Computed values

| compound | space group | functional | result |
|---|---|---|---|
| tetragonal CaSb₂O₆ (calcium metaantimonate) | P4/mmm | r2SCAN | cell volume (Z = 1) 118.1 Å³ |
| Ag5Te4 | I4/m | r2SCAN+rVV10 | conventional cell volume 428.2 Å³; number of formula units Z 2 |
| triclinic MgGe₄V₂O₁₂ | P1 | r2SCAN+U | unit cell volume 228.4 Å³; number of formula units Z 1 |
| CdO | P63mc | r2SCAN | cell volume V 326.2 Å³; number of formula units Z 10 |
| orthorhombic IrAgNiCo | Pmm2 | SevenNet-l3i5 (machine-learned potential) | volume of the conventional unit cell (4 atoms) 54.99 Å³ |
| monoclinic Al₂GaInO₆ | Cm | SevenNet-0 (machine-learned potential) | unit cell volume (20 atoms) 223.6 Å³ |
| monoclinic GaIn₃Te₂Se₂ | C2 | PBEsol | unit cell volume 444.5 Å³; number of atoms in the cell 16 |
| wurtzite zinc sulfide | - | MS2 | unit cell volume (Z = 2) 78.39 Å³ |
| triclinic C₁₁H₁₈N₆ | P1̄ | r2SCAN+rVV10 | unit-cell volume (70 atoms) 546.0 Å³ |
| orthorhombic PtRhMo₂ | Cmmm | r2SCAN | cell volume 118.9 Å³; number of formula units Z 2 |
| trigonal GeSi₅C₆ | P3m1 | SevenNet-l3i5 (machine-learned potential) | unit-cell volume 129.5 Å³; number of formula units Z 1 |
| tetragonal AgRb₅O₂Te | P4/mmm | PBE0 | cell volume V 310.4 Å³; number of atoms in the cell 9 |
| trigonal PbTlTi₄Hf₃B₁₂ | P3m1 | r2SCAN | conventional cell volume (Z = 1) 234.6 Å³; volume per atom 11.17 Å³ |
| vacancy-ordered double perovskite rubidium hexachlorostannate | - | PET-MAD-S 1.6+D3(BJ) (machine-learned potential) | volume of the conventional unit cell (36 atoms) 1010 Å³ |
| trigonal CuRu₂ | P3̄m1 | PBE | unit-cell volume (9 atoms) 120.3 Å³ |
| monoclinic GaIn₃S₄ | Cm | MACE-MPA-0+D3(BJ) (machine-learned potential) | unit cell volume 414.6 Å³; number of formula units Z 2; volume per atom 25.91 Å³ |
| tetragonal CoFeNb₁₀ | I4/mmm | PBEsol | cell volume 390.8 Å³; number of formula units Z 2; volume per atom 16.28 Å³ |
| tetragonal Ga₂Zr | P4/mmm | r2SCAN | cell volume 115.0 Å³; number of formula units Z 2; volume per atom 19.17 Å³ |
| Ag2AcBS4 | I-42m | r2SCAN | unit-cell volume 322.6 Å³; number of atoms in the cell 16; volume per atom 20.16 Å³ |
| BaCe(O2)3 | Pm-3 | r2SCAN | unit cell volume 102.4 Å³; number of atoms in the cell 8 |
| monoclinic BiAsSb₂Se₃Te₃ | Pm | PBE+D3(BJ) | unit cell volume (Z = 2) 567.1 Å³ |
| monoclinic SnGa₂ZnCs₄Te₈ | P2 | r2SCAN | unit cell volume (Z = 1) 683.8 Å³ |
| rhombohedral Hf₄C₃N | R3̄m | r2SCAN | unit cell volume (hexagonal axes, 24 atoms) 295.2 Å³; volume per atom 12.30 Å³ |
| tetragonal GaInNi₂ | P4/mmm | r2SCAN | unit cell volume 54.16 Å³; number of formula units Z 1 |
| cubic ordered PtIn₁.₅Ga₀.₅ | Pn3̄m | PBEsol | conventional cell volume 247.1 Å³; number of atoms in the cell 12 |
| Mn2Pd3Ag4Au2 | C2/m | PET-OMat-S (machine-learned potential) | unit-cell volume 363.2 Å³; number of atoms in the cell 22 |
| orthorhombic KRb₂CsH₄ | Cmmm | BEEF-vdW | unit-cell volume 461.0 Å³; number of formula units Z 2 |
| hexagonal SnAl₅La₅ | P6̄m2 | r2SCAN | volume of the conventional unit cell 291.3 Å³; number of atoms in the cell 11 |
| orthorhombic Pb₄GeSn₃ | Cmm2 | r2SCAN+SOC | unit cell volume 590.4 Å³; number of formula units Z 2 |
| monoclinic Sc₅O₂ | C2/m | LDA | unit cell volume (Z = 2) 222.3 Å³; volume per atom 15.88 Å³ |
| rhombohedral ordered Sn₀.₂₅Ge₀.₇₅ | R3̄m | SOGGA | cell volume (hexagonal axes) 608.6 Å³; number of atoms in the cell 24 |
| rhombohedral Y₂NO | R3̄m | SevenNet-0 (machine-learned potential) | volume of the unit cell (hexagonal axes) 173.4 Å³; number of atoms in the cell 12; volume per atom 14.45 Å³ |